Simulation summary

- hexagonal CaMn6GaGe5 (No. 187): r2SCAN electrons per atom (filled shells, Mn 3d) 5.7, band centre from the Fermi level (filled shells, Mn 3d) -2.66 eV, electrons per atom (filled shells, Ga 4s) 1.3, band centre from the Fermi level (filled shells, Ga 4s) -6.45 eV, electrons per atom (filled shells, Ga 4p) 2.3, band centre from the Fermi level (filled shells, Ga 4p) -3.47 eV
- GaSn2 (C2/m): r2SCAN electrons per atom (filled shells, Sn 5p) 2.3, band centre from the Fermi level (filled shells, Sn 5p) -3.32 eV